Computed values

| crystal | functional | remark | result |
|---|---|---|---|
| Pa3̄ MgSe₂(110)/Pm3̄m rubidium calcium fluoride (110), coincidence cell 3 | r²SCAN+rVV10 with HSE06 band edges | - | Ev(MgSe₂) - Ev(RbCaF₃) 4.49 eV; Ec(MgSe₂) - Ec(RbCaF₃) -1.56 eV |
| I4/mmm Bi2O2Se(101) on Fm-3m CeO2(111) | r²SCAN+rVV10 with HSE06 band edges | - | Ev(Bi₂O₂Se) - Ev(CeO₂) 2.20 eV; Ec(Bi₂O₂Se) - Ec(CeO₂) -0.325 eV |
| Cmcm CsCuO(110)/P4/nmm barium hydride chloride (001), coincidence cell 2 | r²SCAN+rVV10 with HSE06 band edges | - | Ev(CsCuO) - Ev(BaHCl) 3.61 eV; Ec(CsCuO) - Ec(BaHCl) 1.37 eV |
| R3̄c gallium oxide (011̄2)/Pnma SrCaGe(001), coincidence cell 2 | r²SCAN+rVV10 with HSE06 band edges | - | Ev(Ga₂O₃) - Ev(SrCaGe) -4.78 eV; Ec(Ga₂O₃) - Ec(SrCaGe) -1.01 eV |
| Fm-3m NaBr(110) on R-3m Ba3Nb2O8(01-12) | r²SCAN+rVV10 with HSE06 band edges | - | Ev(NaBr) - Ev(Ba₃Nb₂O₈) 0.594 eV; Ec(NaBr) - Ec(Ba₃Nb₂O₈) -0.259 eV |
| P4/nmm SmSF(001) on F-43m CdS(100) | r²SCAN+rVV10 with HSE06 band edges | 4f levels left out | Ev(SmSF) - Ev(CdS) -1.44 eV; Ec(SmSF) - Ec(CdS) -1.51 eV |
| I4̄2d copper indium diselenide (110)/P4̄m2 AlInAs₂(112) [zincblende (110)], coincidence cell 2 | HSE06 hybrid DFT | not checked against measurements | Ev(CuInSe₂) - Ev(AlInAs₂) -0.06 eV; Ec(CuInSe₂) - Ec(AlInAs₂) -0.73 eV |
| R3̄m silver indium oxide (011̄2)/I4̄2d cadmium silicon arsenide (110) | r²SCAN+rVV10 with HSE06 band edges | - | Ev(AgInO₂) - Ev(CdSiAs₂) -1.28 eV; Ec(AgInO₂) - Ec(CdSiAs₂) -1.12 eV |